Simulation summary

At the DFT-r2SCAN level, amorphous NiWIrB (atomic ratio Ni:W:Ir:B = 50:24:14:12) (remark: a learned potential made the glass; this method failed its lab check) shows a total thermal conductivity (100 K) of 2.11 W/(m K), a total thermal conductivity (150 K) of 3.01 W/(m K), a total thermal conductivity (200 K) of 3.88 W/(m K), a total thermal conductivity (250 K) of 4.73 W/(m K), a total thermal conductivity (400 K) of 7.29 W/(m K) and a total thermal conductivity (500 K) of 9.00 W/(m K).
At the r2SCAN+U level, a (01-12) slab of platinum cobaltate delafossite (terminated by O over CoPt) shows a tensile surface stress averaged over directions of 1.6 N/m.